Computed values

| Crystal | Symmetry | Functional | Result |
|---|---|---|---|
| rhombohedral Zr3Ni8In | R3m, #160 | r2SCAN | distance to the convex hull 32 meV/atom; cohesive energy 5.13 eV/atom; density of states at the Fermi level 0.69 per eV per atom; bare Sommerfeld coefficient 19.4 mJ/(mol K²); theoretical density 8.71 g/cm3 |
| SrZnAl3 | I-4m2 | r2SCAN | distance to the convex hull 45 meV/atom; cohesive energy 3.08 eV/atom; density of states at the Fermi level 0.23 per eV per atom; bare Sommerfeld coefficient 2.70 mJ/(mol K²); theoretical density 3.62 g/cm3 |
| monoclinic HfZr2Fe | C2/m, #12 | r2SCAN | distance to the convex hull 111 meV/atom; cohesive energy 5.60 eV/atom; density of states at the Fermi level 0.89 per eV per atom; bare Sommerfeld coefficient 8.36 mJ/(mol K²); theoretical density 8.70 g/cm3; formation energy with SOC 0.001 eV/atom |
| hexagonal CaAg2Zn3 | P6/mmm, #191 | r2SCAN | distance to the convex hull 0.0 meV/atom; cohesive energy 2.28 eV/atom; density of states at the Fermi level 0.39 per eV per atom; bare Sommerfeld coefficient 5.46 mJ/(mol K²); theoretical density 6.79 g/cm3 |
| tetragonal BaLa5S8 | I-4, #82 | r2SCAN | distance to the convex hull 27 meV/atom; cohesive energy 5.71 eV/atom; density of states at the Fermi level 0.64 per eV per atom; bare Sommerfeld coefficient 21.3 mJ/(mol K²); theoretical density 5.20 g/cm3 |
| monoclinic La3Sc2S7 | Cm, #8 | r2SCAN | distance to the convex hull 17 meV/atom; cohesive energy 5.77 eV/atom; density of states at the Fermi level 0.14 per eV per atom; bare Sommerfeld coefficient 3.8 mJ/(mol K²); theoretical density 4.32 g/cm3 |
| monoclinic RbK2Na2As4 | C2/m, #12 | r2SCAN+rVV10 | distance to the convex hull 0.0 meV/atom; cohesive energy 2.49 eV/atom; density of states at the Fermi level 0.14 per eV per atom; bare Sommerfeld coefficient 2.97 mJ/(mol K²); theoretical density 3.15 g/cm3 |
| hexagonal Ca2InBi2 | P63/mmc, #194 | r2SCAN+rVV10 | distance to the convex hull 108 meV/atom; cohesive energy 3.12 eV/atom; density of states at the Fermi level 0.44 per eV per atom; bare Sommerfeld coefficient 5.20 mJ/(mol K²); theoretical density 6.51 g/cm3; formation energy with SOC -0.681 eV/atom |
| trigonal YPd3In2 | P-3m1, #164 | r2SCAN | distance to the convex hull 23 meV/atom; cohesive energy 4.30 eV/atom; density of states at the Fermi level 0.41 per eV per atom; bare Sommerfeld coefficient 5.88 mJ/(mol K²); theoretical density 9.46 g/cm3 |
| tetragonal Sr2Pt4Zn3Ge | P-4m2, #115 | r2SCAN | distance to the convex hull 50 meV/atom; cohesive energy 4.23 eV/atom; density of states at the Fermi level 0.42 per eV per atom; bare Sommerfeld coefficient 9.9 mJ/(mol K²); theoretical density 10.42 g/cm3; formation energy with SOC -0.742 eV/atom |
| Co3Ni12Rh | P4/mmm | r2SCAN | distance to the convex hull 23 meV/atom; cohesive energy 4.70 eV/atom; density of states at the Fermi level 1.03 per eV per atom; bare Sommerfeld coefficient 39.0 mJ/(mol K²); theoretical density 9.40 g/cm3 |
| monoclinic NaEu3(SO4)4 | Pm, #6 | r2SCAN | distance to the convex hull 0.0 meV/atom; cohesive energy 4.98 eV/atom; density of states at the Fermi level 0.63 per eV per atom; bare Sommerfeld coefficient 35.8 mJ/(mol K²); theoretical density 4.85 g/cm3 |
| orthorhombic Fe2Ni5Ir | Pbam, #55 | r2SCAN | distance to the convex hull 1 meV/atom; cohesive energy 5.09 eV/atom; density of states at the Fermi level 0.44 per eV per atom; bare Sommerfeld coefficient 8.24 mJ/(mol K²); theoretical density 10.83 g/cm3; formation energy with SOC -0.126 eV/atom |
| tetragonal SrZrTaIr2 | I-4m2, #119 | r2SCAN | distance to the convex hull 30 meV/atom; cohesive energy 6.58 eV/atom; density of states at the Fermi level 0.57 per eV per atom; bare Sommerfeld coefficient 6.75 mJ/(mol K²); theoretical density 11.2 g/cm3; formation energy with SOC -0.642 eV/atom |
| monoclinic EuAu2(SO4)4 | C2/m, #12 | r2SCAN | distance to the convex hull 0.0 meV/atom; cohesive energy 4.26 eV/atom; density of states at the Fermi level 0.31 per eV per atom; bare Sommerfeld coefficient 16.8 mJ/(mol K²); theoretical density 4.62 g/cm3; formation energy with SOC -1.385 eV/atom |
| orthorhombic La2Zn2Ge3 | Cmcm, #63 | r2SCAN | distance to the convex hull 85 meV/atom; cohesive energy 3.83 eV/atom; density of states at the Fermi level 0.45 per eV per atom; bare Sommerfeld coefficient 7.35 mJ/(mol K²); theoretical density 6.82 g/cm3 |